Calculated properties

Task: estimate the r2SCAN result for PuMo₂Si₂C (P4/mmm).
Answer: ρλ along the worst axis 33.4 ×10⁻¹⁶ Ω m²